Within r2SCAN meta-GGA, the Pr-Cd-Ga compound PrCdGa (space group P-62m, hexagonal) is found to have a plasma frequency of 1.38 eV, a rms Fermi velocity of 3.67 ×10⁵ m/s, a resistivity times mean free path of 101 ×10⁻¹⁶ Ω m², a lowest plasma frequency of 0.97 eV, a highest plasma frequency of 1.96 eV and a resistivity times mean free path along best axis of 52.3 ×10⁻¹⁶ Ω m².
A substitutional Fe impurity at the Sn site (Fe_Sn) in magnesium beryllium tin phosphide MgBeSn2P4 (space group I-4, tetragonal) (Wyckoff site 2b, x = 0, y = 0, z = 0.5) was studied in r2SCAN with HSE06 band edges, where its unpaired electrons (charge +1) equals 3, its unpaired electrons (charge -1) equals 5 and its unpaired electrons (charge -2) equals 4.
Within r2SCAN meta-GGA, the La-Ni-In compound La6NiIn2 (space group P-62m, hexagonal) is found to have a states at the Fermi level per eV per atom of its element (La 5d) of 0.80, a states at the Fermi level per eV per atom of its element (La 4f) of 0.088, a states at the Fermi level per eV per atom of its element (Ni 3d) of 0.14, a states at the Fermi level per eV per atom of its element (In 5s) of 0.037 and a states at the Fermi level per eV per atom of its element (In 5p) of 0.45.
InGeTaO6 (space group P312, trigonal) was studied in r2SCAN meta-GGA, where its volume equals 11.4 Å³/atom.